First-principles data

Within r2SCAN+rVV10, Np(PO₄)F₂ [Pmmn, No. 59] is found to have a m_h* (∥ a) of 2.2 mₑ, a b-axis hole effective mass of 6.9 mₑ and a hole effective mass along the c axis of 21 mₑ.
Within r2SCANh, Y2ZnO4 [Fd-3m] is found to have an E_form of -3.06 eV per atom.